Computed values

formula, space group, theory, result
Dy3ReO7, C2221, r2SCAN, electron mass (along a) 1.4 m_e; electron mass (along b) 15 m_e
Sn3(PO4)2, C2/c, r2SCAN, electron mass (normal to the bc plane) 0.63 m_e; electron mass (along c) 0.82 m_e; electron mass (along b) 0.89 m_e